{"compound": "LaAlTe₃", "space_group": "No. 156", "method": "r²SCAN+D3(BJ)", "unit cell volume [Å³]": 179.5, "number of atoms in the cell": 5}
{"compound": "In2NiCu", "space_group": "P4/mmm", "method": "PET-OMat-S (machine-learned potential)", "unit-cell volume (4 atoms) [Å³]": 65.19}